First-principles data

r²SCAN with HSE06 band edges run on LiSi2N3 (Cmc2_1), V_Li defect (remark: further charges may be stable) finished: E_ZPL (electron capture, initial charge 0) = 5.19 eV, E_rel (e⁻ capture at q = 0) = 0.89 eV, mean phonon energy ħω for electron capture at q = 0 = 92 meV, lower-bound estimate of the Huang–Rhys parameter S for electron trapping in charge state 0 = 9.7, configuration-coordinate crossing-point barrier for electron capture by the 0 charge state = 5.17 eV, luminescence band maximum for radiative capture of an electron by the defect with charge 0 = 4.29 eV
r²SCAN with HSE06 band edges run on perovskite CaZrS3 (Pnma), Eu on Ca's site (remark: Its formation energy is below zero at every Fermi level, so either the crystal takes up this defect in bulk, or a competing phase that would limit it isn't listed) finished: E_ZPL (electron capture, initial charge +1) = 1.21 eV, E_rel (e⁻ capture at q = +1) = 0.24 eV, mean phonon energy ħω for electron capture at q = +1 = 33 meV, lower-bound estimate of the Huang–Rhys parameter S for electron trapping in charge state +1 = 7.3, configuration-coordinate crossing-point barrier for electron capture by the +1 charge state = 0.98 eV, luminescence band maximum for radiative capture of an electron by the defect with charge +1 = 0.97 eV
r²SCAN+rVV10 with HSE06 band edges run on Tl2Rb3I5 (C2/m), O_I defect, 2c site (0, 0, 0.5) finished: E_ZPL (electron capture, initial charge 0) = 2.79 eV, E_rel (e⁻ capture at q = 0) = 0.62 eV, mean phonon energy ħω for electron capture at q = 0 = 8 meV, lower-bound estimate of the Huang–Rhys parameter S for electron trapping in charge state 0 = 80.5, configuration-coordinate crossing-point barrier for electron capture by the 0 charge state = 1.92 eV, luminescence band maximum for radiative capture of an electron by the defect with charge 0 = 2.18 eV
r²SCAN+rVV10 with HSE06 band edges run on Cd2MgTe3 (Cc), F_Te defect, 4a site at (0.38, 0.42, 0.13) finished: E_ZPL (electron capture, initial charge 0) = 1.22 eV, E_rel (e⁻ capture at q = 0) = 1.44 eV, mean phonon energy ħω for electron capture at q = 0 = 8 meV, lower-bound estimate of the Huang–Rhys parameter S for electron trapping in charge state 0 = 170.6, configuration-coordinate crossing-point barrier for electron capture by the 0 charge state = 0.01 eV
r²SCAN with HSE06 band edges run on monoclinic zirconium dioxide, Ru_i defect (remark: further charges may be stable) finished: ZPL energy for hole capture by the +1 charge state = 2.72 eV, Franck-Condon shift d_FC for capture of a hole by a center of charge +1 = 1.38 eV, average phonon energy for hole capture in charge state +1 = 42 meV, classical NMP hole-capture barrier (initial charge state +1) = 0.32 eV, peak photon energy emitted if hole capture by the +1 charge state is radiative = 1.34 eV, full width at half maximum of the emission band at room temperature for hole capture at charge +1 = 0.69 eV
r²SCAN+rVV10 with HSE06 band edges run on SnAu2BaS4 (C222_1), F_S defect, 8c site (0.22, 0.32, 0.01) (remark: further charges may be stable) finished: E_ZPL (electron capture, initial charge +1) = 0.89 eV, E_rel (e⁻ capture at q = +1) = 0.78 eV, mean phonon energy ħω for electron capture at q = +1 = 14 meV, lower-bound estimate of the Huang–Rhys parameter S for electron trapping in charge state +1 = 56.5, configuration-coordinate crossing-point barrier for electron capture by the +1 charge state = 0.00 eV
r²SCAN with HSE06 band edges run on RhSbS3 (Pnma), Rh_Sb defect finished: E_ZPL (electron capture, initial charge 0) = 0.65 eV, E_rel (e⁻ capture at q = 0) = 0.54 eV, mean phonon energy ħω for electron capture at q = 0 = 13 meV, configuration-coordinate crossing-point barrier for electron capture by the 0 charge state = 0.01 eV
r²SCAN with HSE06 band edges run on Sn2Zn2AsP3 (C2), Sn_Zn defect finished: ZPL energy for hole capture by the +1 charge state = 1.21 eV, Franck-Condon shift d_FC for capture of a hole by a center of charge +1 = 0.30 eV, average phonon energy for hole capture in charge state +1 = 29 meV, lower-bound estimate of the Huang–Rhys parameter S for hole trapping in charge state +1 = 10.6, classical NMP hole-capture barrier (initial charge state +1) = 0.68 eV, peak photon energy emitted if hole capture by the +1 charge state is radiative = 0.91 eV